We ran HSE on BaCO3 [R3m, no. 160] ((0001) biaxial strain, ε = +0.5%) and found that its ε⊥ (normal to the (0001) plane) is -0.709 %.
We ran r2SCAN+D3(BJ) on TiMo3S2Se6 [P3m1, no. 156] ((0001) biaxial strain, ε = -3%) and found that its ε⊥ (normal to the (0001) plane) is 1.278 %.